Calculated properties

| Compound | Symmetry | Method | Result |
|---|---|---|---|
| orthorhombic NdUBr$_6$ | Amm2 | r2SCAN+rVV10 | in-plane hole effective mass m*$_h$,∥ 1.4 m0; effective hole mass for density of states calculations 4.6 m0; VB effective density of states at 300 K 2.5e+20 cm^-3; energy offset ΔE to the next same-spin valence band 0.19 eV; depth of the opposite-spin valence-band top below the VBM 2.35 eV |
| triclinic C$_{10}$H$_{18}$Cu$_2$N$_4$O$_{10}$ | P$\bar{1}$ | r2SCAN+rVV10 | in-plane hole effective mass m*$_h$,∥ 6.6 m0; effective hole mass for density of states calculations 6.9 m0; VB effective density of states at 300 K 4.6e+20 cm^-3; energy offset ΔE to the next same-spin valence band 0.01 eV; depth of the opposite-spin valence-band top below the VBM 0.45 eV |
| monoclinic KTc$_2$O$_2$F$_9$ | P2/c | r2SCAN+rVV10 | in-plane hole effective mass m*$_h$,∥ 10 m0; effective hole mass for density of states calculations 12 m0; VB effective density of states at 300 K 1e+21 cm^-3; energy offset ΔE to the next same-spin valence band 0.00 eV; depth of the opposite-spin valence-band top below the VBM 2.37 eV |
| La2CeBr6 | C2/m | r2SCAN+rVV10 | in-plane hole effective mass m*$_h$,∥ 6.0 m0; effective hole mass for density of states calculations 8.0 m0; VB effective density of states at 300 K 5.7e+20 cm^-3; energy offset ΔE to the next same-spin valence band 0.03 eV |
| AgNpBr4 | P2/m | r2SCAN+rVV10 | in-plane hole effective mass m*$_h$,∥ 1.4 m0; effective hole mass for density of states calculations 4.2 m0; VB effective density of states at 300 K 2.1e+20 cm^-3; energy offset ΔE to the next same-spin valence band 0.03 eV; depth of the opposite-spin valence-band top below the VBM 0.90 eV |
| InRuI6 | C2 | r2SCAN+rVV10 | in-plane hole effective mass m*$_h$,∥ 2.2 m0; effective hole mass for density of states calculations 2.9 m0; VB effective density of states at 300 K 1.2e+20 cm^-3; energy offset ΔE to the next same-spin valence band 0.09 eV; depth of the opposite-spin valence-band top below the VBM 0.22 eV |